Calculated properties

CaMgCd (P4/nmm)
functional: r2SCAN
mean atomic volume: 27.4 A^3/atom

wurtzite BeO
functional: PBEsol on HSE06 bands + SOC
directionally averaged electron mobility at 300 K: 460.8 cm²/(V s)
electron mobility (⊥ c, 300 K): 463.2 cm²/(V s)
μ$_{n}$ (∥ c, T = 300 K): 455.9 cm²/(V s)